At the revTPSS level, InSn in R-3m shows a volume of the conventional unit cell (hexagonal axes) of 155.3 Å³ and a number of atoms in the cell of 6.

At the r2SCAN+U level, the manganese zirconium fluoride MnZrF$_6$ in P6$_3$/mmc, hexagonal shows a volume of the conventional unit cell (Z = 2) of 280.8 Å³.

At the mBEEF level, ordered Sc$_{0.5}$Al$_{0.5}$N in I4$_1$/amd, tetragonal shows a volume of the conventional unit cell of 159.9 Å³ and a number of atoms in the cell of 16.

According to PBE+D3(BJ), AuHO in Aem2, orthorhombic has a volume of the conventional unit cell (12 atoms) of 151.8 Å³.

According to r2SCAN+rVV10, HgIn$_2$SeS$_3$ in Imm2, orthorhombic has a volume of the conventional unit cell (Z = 4) of 669.2 Å³.

At the r²SCAN level, the zinc tantalum oxide ZnTaO$_3$ in P-31m, trigonal shows a volume of the conventional unit cell of 155.7 Å³ and a number of atoms in the cell of 10.

According to HSE06, CuGeON in Pmc2$_1$, orthorhombic has a volume of the conventional unit cell (Z = 2) of 107.8 Å³.

At the r²SCAN level, intermetallic RuRhPt$_2$ in Cm, monoclinic shows a volume of the conventional unit cell of 115.4 Å³, a number of formula units Z of 2 and a volume per atom of 14.42 Å³.

According to r²SCAN, intermetallic Fe$_3$Zn in P4/mmm, tetragonal has a volume of the conventional unit cell of 48.36 Å³ and a number of atoms in the cell of 4.

At the PBE+D3(BJ) level, Cd$_2$SO in P-4m2, tetragonal shows a volume of the conventional unit cell of 82.05 Å³ and a number of formula units Z of 1.

According to GGA-PBEsol, KHCl2 in R-3m has a volume of the conventional unit cell (hexagonal axes, 12 atoms) of 363.8 Å³.

At the r²SCAN level, CaIrO3-type Al$_2$O$_3$ in Cmcm, orthorhombic shows a volume of the conventional unit cell (Z = 4) of 163.4 Å³.

According to GGA-PBEsol, Zn$_3$CSe in P3m1, trigonal has a volume of the conventional unit cell (5 atoms) of 73.38 Å³.

According to r2SCAN+rVV10, YAlCO in R-3m, rhombohedral has a volume of the conventional unit cell (hexagonal axes, 24 atoms) of 312.2 Å³.

According to PET-OMAD-S (machine-learned potential), intermetallic Ir$_2$Cu$_5$ in C2/m, monoclinic has a volume of the conventional unit cell (14 atoms) of 171.5 Å³ and a volume per atom of 12.25 Å³.

According to Stillinger-Weber (force field), 15R-ZnS has a volume of the conventional unit cell (hexagonal axes, Z = 15) of 592.5 Å³.